DFT results

r2SCAN+U gives Mn2O3 (Pa-3) a formation energy from the elements of -2.01 eV/atom. Experiment gives Mn2O3 (phase not stated) a formation enthalpy of -959 kJ/mol, or -1.988 eV/atom (298 K).
Meep, on r2SCAN predicts that Co3Pd4 (C2/m) has an extinction ratio of the wire-grid polariser at a wavelength of 365 nm of 26.3 dB and a wire grid polarizer transmission (365 nm) of 69 %.
DFT (r2SCAN) predicts that Fe3Ge2 (R-3m) has a site magnetic moment (max.) of 2.46 μ_B, a magnetic polarization J of 0.00 T, a spin polarization ratio at the Fermi energy (absolute value) of 0.00 % and an energy of the lowest non-ferromagnetic order relative to the ferromagnetic state of -7 meV per magnetic atom. In the lab, Fe1.5Ge (alloy, Ni2In type, P63/mmc) shows a saturation moment per atom of 0.84 μB.
r2SCAN+rVV10 predicts that Li2TlPSe4 (I-42m, no. 121) has a Vzz(P) of -0.36 ×10²¹ V/m², a (Vxx − Vyy)/Vzz at the P site of 0.00, a Vzz(Se) of 46.7 ×10²¹ V/m² and a (Vxx − Vyy)/Vzz at the Se site of 0.05.
hybrid DFT (HSE06) gives Sc vacancy in Sc2Se2S (C2/m) (site 2d at 0 0.5 0.5) an ε(+/−) − Ev of 0.38 eV, an Ec − ε(+/−) of 1.15 eV, an ε(−/3−) − Ev of 0.41 eV and an Ec − ε(−/3−) of 1.12 eV.
DFT (r2SCAN) predicts that TiRh (Cmmm) has an imaginary part of the interband dielectric function at 0.5 eV of 32, an imaginary part of the interband dielectric function at 0.75 eV of 36, an imaginary part of the interband dielectric function at 1 eV of 38, an imaginary part of the interband dielectric function at 1.25 eV of 42, an imaginary part of the interband dielectric function at 1.5 eV of 30 and an imaginary part of the interband dielectric function at 2 eV of 24.
DFT (r2SCAN) predicts that Ca3CrO4 (Pmmm) has a bulk modulus B of 119 GPa.
r2SCAN+U gives KLi3Mn4F12 (Im-3, no. 204) a Vzz(K) of 0.00 ×10²¹ V/m², a Vzz(Li) of 0.33 ×10²¹ V/m², a (Vxx − Vyy)/Vzz at the Li site of 0.09, a magnitude of CQ(Li) of 0.315 MHz, a highest-frequency Li NQR line of 0.158 MHz and a Vzz(Mn) of 0.99 ×10²¹ V/m².